Compound  Symmetry  System  Theory  Remark  Result
tetragonal LaNiAgP₂  P4/nmm  -  r2SCAN  -  position of the reflectivity dip 620 nm; reflectivity at the bottom of the spectral dip 40 %
monoclinic Sr₅SeS₄  C2/m  Va_Se  r2SCAN+rVV10 with HSE06 band edges  further charges may be stable  (+2/+1) charge transition level above the VBM 1.48 eV; (+2/+1) charge transition level below the CBM 1.81 eV; (+1/0) charge transition level above the VBM 2.79 eV; (+1/0) charge transition level below the CBM 0.51 eV
Cs4H2ClBr  P2/m  at 6 GPa  PBEsol  doubtful: it relaxed to a cell whose proportions differ from the given one's by over 8%  calculated band-gap energy 2.51 eV
Cs2Pb2Br5F  Amm2  -  HSE06  -  calculated band-gap energy 2.73 eV
triclinic NpH₃CPO₅  P-1  -  r2SCAN+rVV10  -  monolayer electron affinity χ 5.67 eV; layer thickness between outermost atomic planes 5.56 angstrom; center-to-center distance between adjacent layers in the bulk 6.08 angstrom; shortest interatomic distance between layers 2.12 angstrom
triclinic BiNbO₄  -  Va_Bi, site 2i at 0.22 0.17 0.13  r2SCAN with HSE06 band edges  further charges may be stable  (+2/+1) charge transition level above the VBM 0.30 eV; (+2/+1) charge transition level below the CBM 3.54 eV; (+1/-3) charge transition level above the VBM 1.03 eV; (+1/-3) charge transition level below the CBM 2.81 eV
hexagonal GeO₂  -  Y_Ge  HSE06  Y_Ge can rearrange into a lower defect; shallow levels aren't counted  lowest stable charge state q_min -1 e
monoclinic Ba₂Pt₃O₈  C2/m  -  r2SCAN  -  mean Bader effective charge Q_B of Ba 1.62 e; mean Bader effective charge Q_B of Pt 1.56 e; mean Bader effective charge Q_B of O -0.99 e
kesterite Ag₂ZnGeS₄  -  Sb_Ge, in the growth that favours it most  r2SCAN with HSE06 band edges  -  formation energy (charge +1, Fermi level at VBM) -0.24 eV; formation energy (charge 0, Fermi level at VBM) 1.00 eV; formation energy (charge -1, Fermi level at VBM) 2.56 eV
trigonal CTi₂  P-3m1  -  r2SCAN  -  volume per atom 13.3 A^3/atom
AgMnPO4  P-1  -  r2SCAN+U shifted to the HSE06 gap  -  refractive index at 589 nm at 15° to the c axis 1.83; RI at 589 nm (vibration direction 36° from b) 1.83; 589 nm refractive index along an indicatrix axis inclined at 12° to a 1.85
trigonal AcInIO₆  P312  -  r2SCAN  -  μ_0M_s 0.081 T
thoreaulite (SnTa₂O₆)  -  Oᵢ  HSE06  further charges may be stable  (0/-2) charge transition level above the VBM 1.64 eV; (0/-2) charge transition level below the CBM 1.39 eV
rhombohedral BaEuPBr  R3m  -  r2SCAN+rVV10  -  modulus of the europium nuclear quadrupole coupling e²Qq/h 186 MHz; maximum europium nuclear quadrupole resonance (NQR) frequency 55.8 MHz; V_zz(P) 1.21 ×10²¹ V/m²; electric field gradient asymmetry η at the phosphorus nucleus 0.00; V_zz(Br) -1.91 ×10²¹ V/m²; electric field gradient asymmetry η at the bromine nucleus 0.00
K2NaV5O14·5H2O  P-1  -  r2SCAN  -  E_above_hull 8 meV atom⁻¹; cohesive energy E_c 4.72 eV per atom; density ρ 2.64 g/cc
TlAuI3  C2/m  -  r2SCAN+rVV10 shifted to the HSE06 gap  -  calculated absorption threshold measured from the band-gap energy 0.03 eV; α_dir(589 nm) 30 per μm; limiting efficiency of a 0.5-micrometre-thick solar cell based on the direct absorption spectrum 30.2 %
cubic SnPo  F-43m  -  PBEsol+SOC  -  volume per atom 47.1 A^3/atom
monoclinic Ca₂TiTaN₄  P2/m  -  r2SCAN  -  ratio of absorption cross-section to particle volume for a small sphere suspended in water at wavelengths of 400 to 700 nm 7.6 μm²/μm³; ratio of absorption cross-section to particle volume for a small sphere suspended in water at wavelengths of 700 to 1350 nm 20 μm²/μm³
(100) monoclinic YCuSe₂ surface  C2/m  top layer Cu, then Se, from the bulk band edges  HSE06  -  surface electron affinity 3.67 eV
cubic Ag₂SO₄  Fd-3m  -  r2SCAN  -  V_zz(Ag) 11.3 ×10²¹ V/m²; electric field gradient asymmetry η at the silver nucleus 0.00; V_zz(S) 0.00 ×10²¹ V/m²; V_zz(O) 15.1 ×10²¹ V/m²; electric field gradient asymmetry η at the oxygen nucleus 0.00; modulus of the oxygen nuclear quadrupole coupling e²Qq/h 9.33 MHz
RbLiMgSe2  I-4m2  -  TASK  -  electron effective mass m* 0.44 m_0
1T-HfSe₂  -  -  r2SCAN+D3(BJ)  -  lowest zone-center optical phonon frequency (negative if imaginary) 106.3 1/cm; average lattice thermal conductivity at 300 K 9.228 W m⁻¹ K⁻¹; lattice contribution to the thermal conductivity normal to the c axis at 300 K 12.67 W m⁻¹ K⁻¹; directionally averaged lattice thermal conductivity at 300 K without isotope scattering 9.326 W m⁻¹ K⁻¹
hexagonal SrPtSn  P-62m  -  r2SCAN  -  ε_2^inter(3 eV) 12; ε_2^inter(5 eV) 7.0
monoclinic C₁₉H₆F₆O₆  P2₁  -  r2SCAN+rVV10  -  calculated minimum direct energy gap 3.43 eV